Calculated properties

Task: estimate the r2SCAN+rVV10 result for K4ZnP2 [R-3m, #166].
Answer: vibrational Helmholtz free energy at 50 K 24 meV atom⁻¹, vibrational Helmholtz free energy at 100 K 18 meV atom⁻¹, vibrational Helmholtz free energy at 200 K -7 meV atom⁻¹, vibrational Helmholtz free energy at 298 K -44 meV atom⁻¹, vibrational Helmholtz free energy at 600 K -200 meV atom⁻¹ and vibrational Helmholtz free energy at 1000 K -466 meV atom⁻¹

Task: estimate the r2SCAN+rVV10 result for PtSnS4 [P2/m, #10].
Answer: theoretical density 5.85 g/cm^3, E_hull (compound itself excluded from the hull) 7 meV atom⁻¹ and cohesive energy Ec 4.15 eV per atom